Simulation summary

Calculations on DyCr4Al8 (I4/mmm) with r2SCAN yield an isochoric heat capacity (50 K) of 40 J/(mol K), an isochoric heat capacity (100 K) of 144 J/(mol K), an isochoric heat capacity (200 K) of 254 J/(mol K), an isochoric heat capacity (298 K) of 289 J/(mol K), an isochoric heat capacity (600 K) of 315 J/(mol K) and an isochoric heat capacity (1000 K) of 321 J/(mol K). With r2SCAN, we obtain for Li4TaN3 (Ibca) an isochoric heat capacity (50 K) of 12.0 J/(mol K), an isochoric heat capacity (100 K) of 39.2 J/(mol K), an isochoric heat capacity (200 K) of 102.4 J/(mol K), an isochoric heat capacity (298 K) of 140.8 J/(mol K), an isochoric heat capacity (600 K) of 180.8 J/(mol K) and an isochoric heat capacity (1000 K) of 192.0 J/(mol K).